First-principles data

Ca_Sr in SrCaSi in Pnma (optimal growth conditions for forming the defect) was studied in r²SCAN with HSE06 band edges, where its defect formation energy at mid-gap equals 0.06 eV.
Within WC, In3BP4 in Amm2 (fixed Ga3BP4 cell) is found to have a calculated band gap of 0.0 eV.